rev-vdW-DF2 run on CrSb3Se6S2 in C2/m finished: unit cell volume = 592.2 Å³, number of atoms in the cell = 24, volume per atom = 24.67 Å³